DFT results

BaRhAsO6 (space group P312) / r2SCAN / isochoric molar heat capacity at 50 K 30.6 J/(mol K) / isochoric molar heat capacity at 100 K 68.4 J/(mol K) / isochoric molar heat capacity at 200 K 129.6 J/(mol K) / isochoric molar heat capacity at 298 K 166.5 J/(mol K) / isochoric molar heat capacity at 600 K 206.1 J/(mol K) / isochoric molar heat capacity at 1000 K 217.8 J/(mol K)
MoPt3 (space group Pmmm) / PBEsol+DMFT / Sommerfeld constant 7.584 mJ/(mol K²)
NaPd3Hg5 (space group P6/mmm), element: Na / r2SCAN, harmonic, at constant volume / CV(298 K) from r2SCAN harmonic phonons 220.5 J/(mol K)
MoRh (space group P4/mmm) / r2SCAN / lowest ω_opt(Γ) (< 0 if imaginary) 148.5 cm^-1 / isotropically averaged linear thermal expansion coefficient (TEC) at room temperature 7.396 10⁻⁶/K / basal-plane linear expansion coefficient α⊥ at room temperature 6.374 10⁻⁶/K / c-axis coefficient of thermal expansion (CTE) at room temperature 9.440 10⁻⁶/K / macroscopic Grüneisen parameter at room temperature 2.359 / isobaric heat capacity Cp at room temperature 48.62 J/(mol K)